DFT results

formula, space group, system, method, remark, result, expt.
zircon VGdO4, -, 600 K, r2SCAN, -, cubic force at classical thermal amplitudes (% of harmonic) 19; percent of heat-carrying phonon scattering due to four-phonon processes 12; coherence contribution to lattice thermal conductivity in percent 11, -
NbHfC2, #166, -, r2SCAN, -, density of states at the Fermi energy including spin-orbit interaction 0.31 per eV per atom; SOC-corrected cohesive energy 7.78 eV per atom, -
NdFeSi2, Cmcm, -, r2SCAN, -, net magnetic moment excluding 4f moments 0.00 μB per formula unit, -
AuFeZr2, #123, -, r2SCAN, -, elastic shear modulus 26.8 GPa; elastic modulus 75.2 GPa; ν 0.40; volumetric mass density 9.82 g/cm³; inverse volume compressibility 128 GPa; universal anisotropy index A^U 0.39, -
Be3ZnTe4, #215, -, HSE06, -, maximum directional lattice thermal conductivity κ_lat at T = 300 K (BTE with HSE06 force constants) 25.61 W m-1 K-1, -
Sr2ZnBi5, I4mm, -, r2SCAN+rVV10, -, CIELAB lightness L* 86; CIE a* 2; colour coordinate b* 5; C* 6, -
GaAlMg2Y2La2, #99, 1:1 superlattice, HSE06, -, DOS near E_F (about ±0.4 eV) 0.537 states/eV per atom, -
Ba2Al4Si3Sn, P-4m2, -, PBEsol+D3, -, volume per atom 22 A^3/atom, -
GaNiHo, #62, -, r2SCAN, -, holmium 5d density of states at the Fermi energy per eV per holmium atom 0.55; nickel 3d density of states at the Fermi energy per eV per nickel atom 0.40; gallium 4s density of states at the Fermi energy per eV per gallium atom 0.034; gallium 4p density of states at the Fermi energy per eV per gallium atom 0.55, -
Ga2Zr2Sc, #127, -, r2SCAN, -, logarithmic derivative of the magnetic moment with respect to volume 1.83; inverse volume compressibility 107 GPa, -
Ca4PdIn, C2/c, -, r2SCAN, -, absorptive part of the interband relative permittivity at 3 eV 3.0; absorptive part of the interband relative permittivity at 5 eV 3.7, -
ZnPo(110) surface, #216, 6.7 Å thick layer, PBEsol, -, calculated E_g (direct) 1.051 eV, -
CaMn2O9P2, #62, -, r2SCAN+U, -, hole effective density of states (Nv) at 300 K 3.9e+20 cm⁻³; spacing between the uppermost valence band and the next one of like spin 0.00 eV; depth of the opposite-spin valence-band top below the VBM 1.29 eV, -
Li4Be3P3O12Cl sodalite, -, -, r2SCAN, -, powder SHG coefficient 0.39 pm/V; maximum SHG coefficient d for parallel pump and harmonic polarizations 0.53 pm/V; refractive index (RI) 1.553; Miller coefficient 0.138 pm/V, -
Pm-3m CsPbBr3(100) on Pnma SrZrO3(010), -, -, r2SCAN+rVV10, -, work of separation (WoS) 1.06 J/m²; minimum distance across the interface d_min 2.47 Å; interfacial dipole 1.18 eV, -
Sn2PtSr, #71, -, r2SCAN, -, absorptive part of the interband relative permittivity at 3 eV 12; absorptive part of the interband relative permittivity at 5 eV 6.7, -
Li2(BF4)F, I41/amd, -, r2SCAN, -, "2p orbital population per B atom (occupied states) 0.8; boron 2p band centre (filled states only, valence band top at zero) -5.75 eV; 2p orbital population per F atom (occupied states) 5.6; fluorine 2p band centre (filled states only, valence band top at zero) -2.79 eV", -
interface between NbB and GaP(001), -, -, r2SCAN with HSE06 band edges, this method failed its lab check, n-type Schottky barrier 1.25 eV; p-type Schottky barrier 0.98 eV, -
BiO2, #15, 300 K, r2SCAN, -, median phonon mean free path for heat conduction 20 nm; median speed of heat-carrying phonons 2.0 km/s; κ-weighted median phonon relaxation time 11 ps, -
LaSr3O4, #129, -, r2SCAN, -, volumetric mass density 5.64 g/cm³; decomposition energy ΔE_d (compound minus competing phases) 18 meV per atom; DOS(E_F) 0.10 per eV per atom, -
Sc2S, P63/mmc, -, r2SCAN, -, worst-axis resistivity scaling figure of merit ρ_0 × λ 28.0 ×10⁻¹⁶ Ω m²; spin polarization of the current -13 %, -
Rb2MnCl4, I4/mmm, -, r2SCAN+U+rVV10 shifted to the HSE06 gap, -, "E_onset (direct absorption, α = 1/μm) 5.70 eV; calculated offset of the absorption onset above the band gap 0.30 eV; E_onset (direct absorption, α = 10/μm) 6.33 eV; absorption coefficient at 589 nm from direct transitions 0.00 per μm; ideal solar cell efficiency η (thickness L = 0.5 μm, direct absorption) 0.0 %", -
Ac, Fm-3m, -, r2SCAN, -, volume per atom 46 A^3/atom, -
UTlS3, #221, -, HSE06, -, calculated min. direct gap 1.62 eV, -
Y4NiCr3O12, P-1, -, r2SCAN+U, -, ∂E_g/∂p -13.5 meV/GPa; calculated change in band gap per unit volumetric strain 2.67 eV; calculated logarithmic volume derivative of the minimum direct bandgap 2.90 eV; logarithmic derivative of the magnetic moment with respect to volume 0.20; inverse volume compressibility 198 GPa, -
Heusler AlZrNi2, -, -, r2SCAN, "metallic, and in good metals electrons carry most of the heat", Wiedemann–Franz estimate of κ_e at T = 300 K 13 W m-1 K-1; Pugh's ratio B/G 4.57; longitudinal sound velocity v_L 5.52 km/s; S-wave velocity V_S 2.27 km/s; Debye velocity 2.57 km/s; Debye temperature θ_D 317 K; glass limit of κ_lat 0.96 W m-1 K-1, Debye temperature 276 K (Heusler)
PdSr3Ba, #107, -, r2SCAN+rVV10, -, incompressibility 15 GPa, -
CaP2N4, #9, -, r2SCAN, -, C46 -8.4 GPa, -
SnSi9, #44, -, PET-OMAD-S (machine-learned potential), -, lowest optical-branch frequency at the BZ center (negative for an imaginary mode) 65.99 cm-1; orientation-averaged phonon thermal conductivity at 300 K 26.00 W m-1 K-1; isotropic average of the lattice thermal conductivity tensor at 300 K in the absence of isotopic disorder 27.35 W m-1 K-1, -
TiRhBiO6, #149, -, r2SCAN, -, volume-normalized absorption cross section of a small nanosphere in water (400–700 nm) 8.6 μm²/μm³; volume-normalized absorption cross section of a small nanosphere in water (700–1350 nm) 18 μm²/μm³, -
SnAu5, #155, "Li substitutional on Au (next to 10 Au and 2 Sn), 1 out of 20", PBEsol, -, DOS near E_F (about ±0.4 eV) 0.283 states/eV per atom, -
Ga5Zn2Ti5, #12, -, r2SCAN, -, unscreened plasma energy of the conduction electrons 2.23 eV; minimum Drude plasma frequency over polarization directions 1.73 eV; lowest plasmon energy 16.05 eV; solar absorptance of an opaque sample 46 %; visible transmittance T_vis at a film thickness of 10 nm 24 %; hyperbolic bandwidth 0.00 eV, -